O vacancy in RbIO4 (I41/a) was studied in DD-RSH-CAM (remark: further charges may be stable), where its transition level above valence band (+1/0) equals 2.79 eV and its transition level below conduction band (+1/0) equals 4.98 eV.